Computed values

formula	space group	functional	result
cubic ZnCo4Zr	F-43m, #216	r²SCAN	number of electrons in occupied 4d states per Zr atom 3.4; EF-referenced center of mass of the occupied Zr 4d partial DOS -2.79 eV; number of electrons in occupied 3d states per Co atom 7.8; EF-referenced center of mass of the occupied Co 3d partial DOS -2.72 eV; number of electrons in occupied 3d states per Zn atom 9.9; EF-referenced center of mass of the occupied Zn 3d partial DOS -7.45 eV
hexagonal Al6Pd4La	P-6m2, #187	r²SCAN	number of electrons in occupied 3p states per Al atom 2.1; EF-referenced center of mass of the occupied Al 3p partial DOS -3.53 eV
monoclinic Ni3Ag4Sb2O10	C2/m, #12	r2SCAN+U	number of electrons in occupied 4d states per Ag atom 9.7; VBM-referenced center of mass of the occupied Ag 4d partial DOS -2.98 eV; number of electrons in occupied 3d states per Ni atom 8.2; VBM-referenced center of mass of the occupied Ni 3d partial DOS -3.03 eV; number of electrons in occupied 5s states per Sb atom 0.7; VBM-referenced center of mass of the occupied Sb 5s partial DOS -9.02 eV
CsAuSnS3	C2/m	r2SCAN+rVV10	number of electrons in occupied 5p states per Cs atom 6.0; VBM-referenced center of mass of the occupied Cs 5p partial DOS -7.84 eV; number of electrons in occupied 5d states per Au atom 9.5; VBM-referenced center of mass of the occupied Au 5d partial DOS -2.87 eV; number of electrons in occupied 5s states per Sn atom 1.2; VBM-referenced center of mass of the occupied Sn 5s partial DOS -8.21 eV
tetragonal Au4CuMg2	I4/mmm, #139	r²SCAN	number of electrons in occupied 3d states per Cu atom 9.8; EF-referenced center of mass of the occupied Cu 3d partial DOS -2.82 eV; number of electrons in occupied 5d states per Au atom 9.8; EF-referenced center of mass of the occupied Au 5d partial DOS -4.92 eV
cubic SnAgBa2	Fm-3m, #225	r²SCAN	number of electrons in occupied 5p states per Sn atom 4.0; EF-referenced center of mass of the occupied Sn 5p partial DOS -0.71 eV
NaCa6TiSi4O16(O2)	P-1	r²SCAN	number of electrons in occupied 3d states per Ti atom 1.9; VBM-referenced center of mass of the occupied Ti 3d partial DOS -2.76 eV; number of electrons in occupied 3p states per Si atom 0.9; VBM-referenced center of mass of the occupied Si 3p partial DOS -3.74 eV; number of electrons in occupied 2p states per O atom 5.1; VBM-referenced center of mass of the occupied O 2p partial DOS -2.25 eV
PdC10N2H10Cl2	P-1	r2SCAN+rVV10	number of electrons in occupied 2p states per N atom 3.5; VBM-referenced center of mass of the occupied N 2p partial DOS -5.37 eV; number of electrons in occupied 1s states per H atom 0.7; VBM-referenced center of mass of the occupied H 1s partial DOS -6.09 eV; number of electrons in occupied 4d states per Pd atom 8.7; VBM-referenced center of mass of the occupied Pd 4d partial DOS -1.51 eV
monoclinic V4Ti2Si3C3	C2/c, #15	r²SCAN	number of electrons in occupied 2p states per C atom 3.3; EF-referenced center of mass of the occupied C 2p partial DOS -4.39 eV
SrAuZnGa2	I-4m2	r²SCAN	number of electrons in occupied 4p states per Ga atom 2.9; EF-referenced center of mass of the occupied Ga 4p partial DOS -2.62 eV
monoclinic Ru2NiTlO8	C2/m, #12	r2SCAN+U	number of electrons in occupied 4d states per Ru atom 5.4; EF-referenced center of mass of the occupied Ru 4d partial DOS -6.28 eV; number of electrons in occupied 2p states per O atom 4.7; EF-referenced center of mass of the occupied O 2p partial DOS -4.37 eV
G-phase Al16Ni7Sc6	-	r²SCAN	number of electrons in occupied 3d states per Sc atom 2.0; EF-referenced center of mass of the occupied Sc 3d partial DOS -1.64 eV; number of electrons in occupied 3d states per Ni atom 8.9; EF-referenced center of mass of the occupied Ni 3d partial DOS -2.41 eV; number of electrons in occupied 3p states per Al atom 2.4; EF-referenced center of mass of the occupied Al 3p partial DOS -3.78 eV
orthorhombic CuIrZr2	Pmc21, #26	r²SCAN	number of electrons in occupied 4d states per Zr atom 3.1; EF-referenced center of mass of the occupied Zr 4d partial DOS -2.42 eV; number of electrons in occupied 5d states per Ir atom 8.0; EF-referenced center of mass of the occupied Ir 5d partial DOS -3.26 eV; number of electrons in occupied 3d states per Cu atom 9.6; EF-referenced center of mass of the occupied Cu 3d partial DOS -3.54 eV
cubic GaZrPd2	Fm-3m, #225	r²SCAN	number of electrons in occupied 4d states per Pd atom 9.2; EF-referenced center of mass of the occupied Pd 4d partial DOS -3.72 eV; number of electrons in occupied 4d states per Zr atom 2.9; EF-referenced center of mass of the occupied Zr 4d partial DOS -2.99 eV; number of electrons in occupied 4s states per Ga atom 1.2; EF-referenced center of mass of the occupied Ga 4s partial DOS -6.99 eV
tetragonal Ga3ZnY4	P4/mmm, #123	r²SCAN	number of electrons in occupied 4d states per Y atom 2.2; EF-referenced center of mass of the occupied Y 4d partial DOS -2.05 eV; number of electrons in occupied 3d states per Zn atom 9.9; EF-referenced center of mass of the occupied Zn 3d partial DOS -7.34 eV; number of electrons in occupied 4s states per Ga atom 1.2; EF-referenced center of mass of the occupied Ga 4s partial DOS -6.39 eV
orthorhombic InTi2Sc	Cmcm, #63	r²SCAN	number of electrons in occupied 3d states per Sc atom 1.9; EF-referenced center of mass of the occupied Sc 3d partial DOS -1.52 eV; number of electrons in occupied 3d states per Ti atom 2.8; EF-referenced center of mass of the occupied Ti 3d partial DOS -1.37 eV; number of electrons in occupied 5s states per In atom 1.2; EF-referenced center of mass of the occupied In 5s partial DOS -6.17 eV
orthorhombic MoTaB2	Amm2, #38	r²SCAN	number of electrons in occupied 5d states per Ta atom 3.9; EF-referenced center of mass of the occupied Ta 5d partial DOS -3.91 eV; number of electrons in occupied 4d states per Mo atom 5.2; EF-referenced center of mass of the occupied Mo 4d partial DOS -3.68 eV; number of electrons in occupied 2p states per B atom 2.5; EF-referenced center of mass of the occupied B 2p partial DOS -5.30 eV
orthorhombic SnIn4Ag	Fddd, #70	r²SCAN	number of electrons in occupied 4d states per Ag atom 9.8; EF-referenced center of mass of the occupied Ag 4d partial DOS -5.00 eV; number of electrons in occupied 5s states per In atom 1.3; EF-referenced center of mass of the occupied In 5s partial DOS -4.80 eV; number of electrons in occupied 5p states per In atom 1.8; EF-referenced center of mass of the occupied In 5p partial DOS -3.66 eV
monoclinic KBeCmF6	P21/m, #11	r²SCAN	number of electrons in occupied 2p states per F atom 5.6; VBM-referenced center of mass of the occupied F 2p partial DOS -3.46 eV
monoclinic SnGaCa2N	P21/m, #11	r²SCAN	number of electrons in occupied 5p states per Sn atom 3.5; EF-referenced center of mass of the occupied Sn 5p partial DOS -2.24 eV; number of electrons in occupied 2p states per N atom 4.6; EF-referenced center of mass of the occupied N 2p partial DOS -3.22 eV
C9H6Cl2N2S	P21/c	r2SCAN+rVV10	number of electrons in occupied 3p states per S atom 3.8; VBM-referenced center of mass of the occupied S 3p partial DOS -4.00 eV; number of electrons in occupied 3p states per Cl atom 5.1; VBM-referenced center of mass of the occupied Cl 3p partial DOS -4.11 eV
SrCo2P4	I4/mmm	r²SCAN	number of electrons in occupied 3d states per Co atom 8.0; EF-referenced center of mass of the occupied Co 3d partial DOS -2.30 eV; number of electrons in occupied 3p states per P atom 3.7; EF-referenced center of mass of the occupied P 3p partial DOS -4.72 eV
tetragonal AlMgLa2N	P4/mmm, #123	r²SCAN	number of electrons in occupied 5d states per La atom 2.0; EF-referenced center of mass of the occupied La 5d partial DOS -2.04 eV; number of electrons in occupied 4f states per La atom 0.2; EF-referenced center of mass of the occupied La 4f partial DOS -1.74 eV; number of electrons in occupied 3p states per Al atom 2.4; EF-referenced center of mass of the occupied Al 3p partial DOS -1.07 eV
Zr4CoAg	P4/mcc	r²SCAN	number of electrons in occupied 4d states per Zr atom 3.1; EF-referenced center of mass of the occupied Zr 4d partial DOS -1.47 eV; number of electrons in occupied 3d states per Co atom 7.9; EF-referenced center of mass of the occupied Co 3d partial DOS -2.07 eV; number of electrons in occupied 4d states per Ag atom 9.7; EF-referenced center of mass of the occupied Ag 4d partial DOS -5.68 eV
rhombohedral BiLa3S6	R-3, #148	r2SCAN+rVV10	number of electrons in occupied 3p states per S atom 4.8; VBM-referenced center of mass of the occupied S 3p partial DOS -1.81 eV
monoclinic C21H15F2NO	P21, #4	r2SCAN+rVV10	number of electrons in occupied 2p states per N atom 3.5; VBM-referenced center of mass of the occupied N 2p partial DOS -3.30 eV; number of electrons in occupied 2p states per F atom 5.2; VBM-referenced center of mass of the occupied F 2p partial DOS -5.50 eV
trigonal Mo2GaCsO8	P-3m1, #164	r²SCAN	number of electrons in occupied 4d states per Mo atom 3.4; VBM-referenced center of mass of the occupied Mo 4d partial DOS -3.44 eV; number of electrons in occupied 2p states per O atom 4.8; VBM-referenced center of mass of the occupied O 2p partial DOS -1.81 eV
Sc6Ni2Cu	Immm	r²SCAN	number of electrons in occupied 3d states per Sc atom 1.9; EF-referenced center of mass of the occupied Sc 3d partial DOS -1.38 eV; number of electrons in occupied 3d states per Ni atom 8.9; EF-referenced center of mass of the occupied Ni 3d partial DOS -2.32 eV; number of electrons in occupied 3d states per Cu atom 9.7; EF-referenced center of mass of the occupied Cu 3d partial DOS -3.14 eV
trigonal GaPdNiLa	P-3m1, #164	r²SCAN	number of electrons in occupied 4d states per Pd atom 9.2; EF-referenced center of mass of the occupied Pd 4d partial DOS -3.53 eV; number of electrons in occupied 4s states per Ga atom 1.2; EF-referenced center of mass of the occupied Ga 4s partial DOS -7.07 eV; number of electrons in occupied 4p states per Ga atom 2.3; EF-referenced center of mass of the occupied Ga 4p partial DOS -2.90 eV
CsCuMnCl5	C2/c	r2SCAN+U+rVV10	number of electrons in occupied 3p states per Cl atom 5.6; VBM-referenced center of mass of the occupied Cl 3p partial DOS -2.43 eV
monoclinic La4PNTe2	P2/m, #10	r2SCAN+rVV10	number of electrons in occupied 2p states per N atom 4.0; EF-referenced center of mass of the occupied N 2p partial DOS -2.59 eV; number of electrons in occupied 5s states per Te atom 1.6; EF-referenced center of mass of the occupied Te 5s partial DOS -11.49 eV; number of electrons in occupied 5p states per Te atom 4.4; EF-referenced center of mass of the occupied Te 5p partial DOS -3.18 eV
tetragonal SnCa2SbN	P4/mmm, #123	r²SCAN	number of electrons in occupied 5s states per Sn atom 1.7; EF-referenced center of mass of the occupied Sn 5s partial DOS -6.82 eV; number of electrons in occupied 5p states per Sn atom 2.2; EF-referenced center of mass of the occupied Sn 5p partial DOS -3.26 eV; number of electrons in occupied 5s states per Sb atom 1.8; EF-referenced center of mass of the occupied Sb 5s partial DOS -9.60 eV